{"formula": "langasite-type CTAS", "xc": "DFT-r2SCAN", "principal component of the electric field gradient at the calcium site [×10²¹ V/m²]": -1.61, "ηQ(Ca)": 0.51, "Ca quadrupolar coupling magnitude [MHz]": 1.58, "highest ν_NQR(Ca) [MHz]": 0.330, "principal component of the electric field gradient at the aluminum site [×10²¹ V/m²]": -1.91, "ηQ(Al)": 0.01}